Computed values

[r2SCAN] Pr₁₂MgNi₆ (Im3̄, No. 204): shear modulus = 18 GPa, Young modulus = 48 GPa
[LDA] SiGe (P63/mmc): mean atomic volume = 17.3 Å3/atom
[HSE06 + SOC] BaLaAuTe₃ (Cmcm, No. 63): electrical conductivity per relaxation time σ/τ of the undoped material at 600 K = 4.5e-05 ×10¹⁸ per Ω m s, electrical conductivity per relaxation time σ/τ of the undoped material at 900 K = 0.0036 ×10¹⁸ per Ω m s
[r2SCAN+rVV10] RbTl₂SmBr₆ (R3, No. 146): conduction-band effective mass parallel to the ab plane = 2.3 m_e, electron m* (∥ c) = 1.6 m_e
[r2SCAN+rVV10] Rb₂LiPaTe₄ (P2/m, No. 10): band center ε_5s − E_VBM of occupied Te states = -9.84 eV, 5p orbital population per Te atom (occupied states) = 4.6, band center ε_5p − E_VBM of occupied Te states = -1.45 eV
[HSE06+D3] CSe₂ (P4₂/mnm, No. 136), under 2 GPa pressure: theoretical VBM–CBM gap = 2.45 eV
[r2SCAN] MgInGa₄S₈ (F4̄3m, No. 216): lowest zone-centre optic mode frequency (negative when imaginary) = 69.86 1/cm
[r2SCAN+rVV10] Rb₆AuI₂Br₃ (C2/m, No. 12): energy above hull (E_hull) = 27 meV atom⁻¹, cohesive energy of the solid = 2.92 eV atom⁻¹, crystallographic density Dx = 3.87 g cm⁻³, formation energy per atom including spin-orbit coupling = -1.561 eV atom⁻¹
[rev-vdW-DF2] K₂Li₂HfTe₄ (C222, No. 21): hole effective mass (harmonic mean over directions) = 0.619 m_e
[r2SCAN, intrinsic part, bands filled at 300 K] LaRu₂Si₂ (I4/mmm, No. 139): σSH (r2SCAN, spin ∥ spin current) = 109 ħ/e S/cm, σSH (r2SCAN) = 50 ħ/e S/cm
[r2SCAN] Rh6Ir2Pt (C2/m): Re(ε) at 633 nm = -35, dielectric loss factor ε″ at 633 nm wavelength = 34
[HISS] Pb₃SnSe₄, film with its surfaces parallel to the (110) planes, ~12 Å slab cut parallel to the {100} planes of the cubic parent structure: theoretical VBM–CBM gap = 1.28 eV